Simulation summary

Mn₅CrO₁₂ (space group C2/m, #12) (at 600 K) was studied in r2SCAN+U+rVV10, where its median speed of the phonons responsible for heat conduction along the hardest heat-flow direction equals 1.8 km s⁻¹ and its median heat-carrier lifetime in the least thermally conductive direction equals 12 ps.